Computed values

HSE06 with spin–orbit coupling gives hole-type charge carriers in AgGeSiP₃ (space group Cm) a peak τ-scaled power factor σS²/τ at room temperature of 7.0 ×10¹⁰ W/(m K² s), a peak τ-scaled power factor σS²/τ at 600 K of 20 ×10¹⁰ W/(m K² s) and a peak τ-scaled power factor σS²/τ at 900 K of 32 ×10¹⁰ W/(m K² s).
HSE06 with spin–orbit coupling gives mobile electrons in AlCaH₅ (space group P2₁/c) a peak τ-scaled power factor σS²/τ at 600 K of 10 ×10¹⁰ W/(m K² s) and a peak τ-scaled power factor σS²/τ at 900 K of 15 ×10¹⁰ W/(m K² s).
HSE06 predicts that holes in Er2O2S (space group P-3m1) has a peak τ-scaled power factor σS²/τ at room temperature of 17 ×10¹⁰ W/(m K² s), a peak τ-scaled power factor σS²/τ at 600 K of 34 ×10¹⁰ W/(m K² s) and a peak τ-scaled power factor σS²/τ at 900 K of 48 ×10¹⁰ W/(m K² s).
r2SCAN with spin–orbit coupling gives mobile electrons in AgLaO₂ (space group P6₃/mmc) a peak τ-scaled power factor σS²/τ at 600 K of 28 ×10¹⁰ W/(m K² s) and a peak τ-scaled power factor σS²/τ at 900 K of 44 ×10¹⁰ W/(m K² s).
r2SCAN with spin–orbit coupling gives mobile electrons in triclinic NbS₃ (remark: The undoped crystal's own electrons and holes change the coefficient by 10 μV/K or more up to 10¹⁹ per cm³ at 600 K and up to 10²⁰ at 900 K, and the second set's often at heavier doping and lower temperature too. Those values hang on the gap, and on giving electrons and holes the same relaxation time. r2SCAN usually makes a gap too narrow. HSE06 gives these bands a gap of 1.09 eV) a peak τ-scaled power factor σS²/τ at room temperature of 9.0 ×10¹⁰ W/(m K² s), a peak τ-scaled power factor σS²/τ at 600 K of 27 ×10¹⁰ W/(m K² s) and a peak τ-scaled power factor σS²/τ at 900 K of 51 ×10¹⁰ W/(m K² s).
HSE06 with spin–orbit coupling predicts that hole-type charge carriers in Pt₃ZnO₆ (space group Cmmm) has a peak τ-scaled power factor σS²/τ at room temperature of 42 ×10¹⁰ W/(m K² s), a peak τ-scaled power factor σS²/τ at 600 K of 59 ×10¹⁰ W/(m K² s) and a peak τ-scaled power factor σS²/τ at 900 K of 70 ×10¹⁰ W/(m K² s).
HSE06 with spin–orbit coupling predicts that holes in Ba2MgAs2 (space group Cmc21) has a max. power factor/τ (Seebeck magnitude ≥ 100 μV/K, T = 300 K) of 4.3 ×10¹⁰ W/(m K² s).
r2SCAN with spin–orbit coupling gives holes in Sr3Ti2O5F4 (space group I4/mmm) a peak τ-scaled power factor σS²/τ at room temperature of 9.2 ×10¹⁰ W/(m K² s), a peak τ-scaled power factor σS²/τ at 600 K of 20 ×10¹⁰ W/(m K² s) and a peak τ-scaled power factor σS²/τ at 900 K of 30 ×10¹⁰ W/(m K² s).
HSE06 with spin–orbit coupling predicts that electrons in Mg2ZnO3 (space group Cmc21) has a peak τ-scaled power factor σS²/τ at room temperature of 2.4 ×10¹⁰ W/(m K² s), a peak τ-scaled power factor σS²/τ at 600 K of 6.8 ×10¹⁰ W/(m K² s) and a peak τ-scaled power factor σS²/τ at 900 K of 12 ×10¹⁰ W/(m K² s).
HSE06 with spin–orbit coupling gives electrons in Nb2Rh2GaSb (space group I-42d) a peak τ-scaled power factor σS²/τ at room temperature of 7.4 ×10¹⁰ W/(m K² s), a peak τ-scaled power factor σS²/τ at 600 K of 19 ×10¹⁰ W/(m K² s) and a peak τ-scaled power factor σS²/τ at 900 K of 30 ×10¹⁰ W/(m K² s).
HSE06 with spin–orbit coupling predicts that hole-type charge carriers in B1 NaH has a peak τ-scaled power factor σS²/τ at room temperature of 53 ×10¹⁰ W/(m K² s), a peak τ-scaled power factor σS²/τ at 600 K of 110 ×10¹⁰ W/(m K² s) and a peak τ-scaled power factor σS²/τ at 900 K of 140 ×10¹⁰ W/(m K² s).
HSE06 with spin–orbit coupling gives electrons in Ba(PF6)F (space group P-1) a peak τ-scaled power factor σS²/τ at room temperature of 3.2 ×10¹⁰ W/(m K² s), a peak τ-scaled power factor σS²/τ at 600 K of 8.9 ×10¹⁰ W/(m K² s) and a peak τ-scaled power factor σS²/τ at 900 K of 16 ×10¹⁰ W/(m K² s).
HSE06 with spin–orbit coupling predicts that hole-type charge carriers in BiRhHf (space group F4̄3m) has a peak τ-scaled power factor σS²/τ at room temperature of 7.7 ×10¹⁰ W/(m K² s), a peak τ-scaled power factor σS²/τ at 600 K of 22 ×10¹⁰ W/(m K² s) and a peak τ-scaled power factor σS²/τ at 900 K of 45 ×10¹⁰ W/(m K² s).
HSE06 with spin–orbit coupling gives holes in Ru2TiSi (space group Fm-3m) a max. power factor/τ (Seebeck magnitude ≥ 100 μV/K, T = 300 K) of 5.5 ×10¹⁰ W/(m K² s).
r2SCAN with spin–orbit coupling predicts that mobile electrons in double perovskite SmBa₂SbO₆ has a peak τ-scaled power factor σS²/τ at room temperature of 9.4 ×10¹⁰ W/(m K² s), a peak τ-scaled power factor σS²/τ at 600 K of 33 ×10¹⁰ W/(m K² s) and a peak τ-scaled power factor σS²/τ at 900 K of 61 ×10¹⁰ W/(m K² s).
r2SCAN with spin–orbit coupling gives mobile electrons in CdAg₂GeTe₃Se (space group Cm) (remark: The undoped crystal's own electrons and holes change the coefficient by 10 μV/K or more up to 10¹⁹ per cm³ at 600 K and up to 10¹⁹ at 900 K, and the second set's often at heavier doping and lower temperature too. Those values hang on the gap, and on giving electrons and holes the same relaxation time. r2SCAN usually makes a gap too narrow. HSE06 gives these bands a gap of 0.50 eV) a max. power factor/τ (Seebeck magnitude ≥ 100 μV/K, T = 300 K) of 2.0 ×10¹⁰ W/(m K² s) and a max. power factor/τ (Seebeck magnitude ≥ 100 μV/K, T = 600 K) of 11 ×10¹⁰ W/(m K² s).
r2SCAN with spin–orbit coupling gives mobile electrons in SnS (space group P1̄) (remark: The undoped crystal's own electrons and holes change the coefficient by 10 μV/K or more up to 10¹⁸ per cm³ at 900 K, and the second set's often at heavier doping and lower temperature too. Those values hang on the gap, and on giving electrons and holes the same relaxation time. r2SCAN usually makes a gap too narrow. HSE06 gives these bands a gap of 0.99 eV) a max. power factor/τ (Seebeck magnitude ≥ 100 μV/K, T = 300 K) of 4.3 ×10¹⁰ W/(m K² s), a max. power factor/τ (Seebeck magnitude ≥ 100 μV/K, T = 600 K) of 13 ×10¹⁰ W/(m K² s) and a max. power factor/τ (Seebeck magnitude ≥ 100 μV/K, T = 900 K) of 49 ×10¹⁰ W/(m K² s).
r2SCAN with spin–orbit coupling predicts that mobile electrons in Ni₃MgB₂ (space group P6₄22) (remark: The undoped crystal's own electrons and holes change the coefficient by 10 μV/K or more up to 10²¹ per cm³ at 300 K, up to 10²¹ at 600 K and up to 10²¹ at 900 K, and the second set's often at heavier doping and lower temperature too. Those values, of which some even have their sign reversed, hang on the overlap, and on giving electrons and holes the same relaxation time. r2SCAN can close a real gap) has a peak τ-scaled power factor σS²/τ at room temperature of 0.0090 ×10¹⁰ W/(m K² s).
r2SCAN with spin–orbit coupling predicts that holes in Ba2Cu2HfS5 (space group C2/m) (remark: The undoped crystal's own electrons and holes change the coefficient by 10 μV/K or more up to 10¹⁹ per cm³ at 600 K and up to 10²⁰ at 900 K, and the second set's often at heavier doping and lower temperature too. Those values, of which some even have their sign reversed, hang on the gap, and on giving electrons and holes the same relaxation time. r2SCAN usually makes a gap too narrow. HSE06 gives these bands a gap of 1.07 eV) has a max. power factor/τ (Seebeck magnitude ≥ 100 μV/K, T = 300 K) of 3.9 ×10¹⁰ W/(m K² s).
r2SCAN with spin–orbit coupling gives mobile electrons in WSnCu₆S₈ (space group F4̄3m) (remark: The undoped crystal's own electrons and holes change the coefficient by 10 μV/K or more up to 10¹⁸ per cm³ at 900 K, and the second set's often at heavier doping and lower temperature too. Those values hang on the gap, and on giving electrons and holes the same relaxation time. r2SCAN usually makes a gap too narrow. HSE06 gives these bands a gap of 1.60 eV) a peak τ-scaled power factor σS²/τ at room temperature of 4.6 ×10¹⁰ W/(m K² s), a peak τ-scaled power factor σS²/τ at 600 K of 7.3 ×10¹⁰ W/(m K² s) and a peak τ-scaled power factor σS²/τ at 900 K of 11 ×10¹⁰ W/(m K² s).
r2SCAN with spin–orbit coupling predicts that mobile electrons in monoclinic WO₃ (space group P2₁/c) has a peak τ-scaled power factor σS²/τ at room temperature of 13 ×10¹⁰ W/(m K² s), a peak τ-scaled power factor σS²/τ at 600 K of 28 ×10¹⁰ W/(m K² s) and a peak τ-scaled power factor σS²/τ at 900 K of 43 ×10¹⁰ W/(m K² s).
r2SCAN with spin–orbit coupling predicts that electrons in Mg3ZnTe4 (space group P-43m) has a max. power factor/τ (Seebeck magnitude ≥ 100 μV/K, T = 900 K) of 18 ×10¹⁰ W/(m K² s).
r2SCAN with spin–orbit coupling predicts that mobile electrons in matlockite-type CaHBr has a peak τ-scaled power factor σS²/τ at room temperature of 6.8 ×10¹⁰ W/(m K² s), a peak τ-scaled power factor σS²/τ at 600 K of 26 ×10¹⁰ W/(m K² s) and a peak τ-scaled power factor σS²/τ at 900 K of 52 ×10¹⁰ W/(m K² s).
HSE06 with spin–orbit coupling predicts that hole-type charge carriers in Al₆Ge₅ (space group R3̄c) has a peak τ-scaled power factor σS²/τ at room temperature of 18 ×10¹⁰ W/(m K² s), a peak τ-scaled power factor σS²/τ at 600 K of 56 ×10¹⁰ W/(m K² s) and a peak τ-scaled power factor σS²/τ at 900 K of 95 ×10¹⁰ W/(m K² s).
r2SCAN with spin–orbit coupling gives mobile electrons in AgTlS (space group Pnma) (remark: The undoped crystal's own electrons and holes change the coefficient by 10 μV/K or more up to 10¹⁸ per cm³ at 600 K and up to 10¹⁹ at 900 K, and the second set's often at heavier doping and lower temperature too. Those values hang on the gap, and on giving electrons and holes the same relaxation time. r2SCAN usually makes a gap too narrow. HSE06 gives these bands a gap of 0.98 eV) a peak τ-scaled power factor σS²/τ at room temperature of 8.0 ×10¹⁰ W/(m K² s), a peak τ-scaled power factor σS²/τ at 600 K of 26 ×10¹⁰ W/(m K² s) and a peak τ-scaled power factor σS²/τ at 900 K of 42 ×10¹⁰ W/(m K² s).
r2SCAN with spin–orbit coupling gives mobile electrons in Sc₂Ba₃S₆ (space group I4/mmm) a peak τ-scaled power factor σS²/τ at room temperature of 4.9 ×10¹⁰ W/(m K² s), a peak τ-scaled power factor σS²/τ at 600 K of 9.5 ×10¹⁰ W/(m K² s) and a peak τ-scaled power factor σS²/τ at 900 K of 15 ×10¹⁰ W/(m K² s).
r2SCAN with spin–orbit coupling gives electrons in orthorhombic Ca2Si (space group Pnma) (remark: The undoped crystal's own electrons and holes change the coefficient by 10 μV/K or more up to 10¹⁸ per cm³ at 600 K and up to 10¹⁹ at 900 K, and the second set's often at heavier doping and lower temperature too. Those values hang on the gap, and on giving electrons and holes the same relaxation time. r2SCAN usually makes a gap too narrow. HSE06 gives these bands a gap of 0.71 eV) a peak τ-scaled power factor σS²/τ at room temperature of 8.3 ×10¹⁰ W/(m K² s), a peak τ-scaled power factor σS²/τ at 600 K of 25 ×10¹⁰ W/(m K² s) and a peak τ-scaled power factor σS²/τ at 900 K of 43 ×10¹⁰ W/(m K² s).
r2SCAN with spin–orbit coupling predicts that hole-type charge carriers in GaSi₃C₃N (space group Pm) has a max. power factor/τ (Seebeck magnitude ≥ 100 μV/K, T = 300 K) of 5.7 ×10¹⁰ W/(m K² s).
r2SCAN with spin–orbit coupling predicts that mobile electrons in c-Na₃SbS₄ has a peak τ-scaled power factor σS²/τ at room temperature of 8.5 ×10¹⁰ W/(m K² s), a peak τ-scaled power factor σS²/τ at 600 K of 16 ×10¹⁰ W/(m K² s) and a peak τ-scaled power factor σS²/τ at 900 K of 18 ×10¹⁰ W/(m K² s).
HSE06 with spin–orbit coupling gives mobile electrons in Al₂CaSb₂O₇ (space group R32) a peak τ-scaled power factor σS²/τ at room temperature of 16 ×10¹⁰ W/(m K² s), a peak τ-scaled power factor σS²/τ at 600 K of 30 ×10¹⁰ W/(m K² s) and a peak τ-scaled power factor σS²/τ at 900 K of 42 ×10¹⁰ W/(m K² s).
r2SCAN with spin–orbit coupling predicts that mobile electrons in Sr₂Ba₂P₂O (space group I4/mmm) (remark: The undoped crystal's own electrons and holes change the coefficient by 10 μV/K or more up to 10¹⁸ per cm³ at 900 K, and the second set's often at heavier doping and lower temperature too. Those values hang on the gap, and on giving electrons and holes the same relaxation time. r2SCAN usually makes a gap too narrow. HSE06 gives these bands a gap of 1.19 eV) has a peak τ-scaled power factor σS²/τ at room temperature of 2.8 ×10¹⁰ W/(m K² s), a peak τ-scaled power factor σS²/τ at 600 K of 7.4 ×10¹⁰ W/(m K² s) and a peak τ-scaled power factor σS²/τ at 900 K of 13 ×10¹⁰ W/(m K² s).
HSE06 with spin–orbit coupling gives hole-type charge carriers in 3R-GaAgO₂ a peak τ-scaled power factor σS²/τ at room temperature of 44 ×10¹⁰ W/(m K² s), a peak τ-scaled power factor σS²/τ at 600 K of 89 ×10¹⁰ W/(m K² s) and a peak τ-scaled power factor σS²/τ at 900 K of 120 ×10¹⁰ W/(m K² s).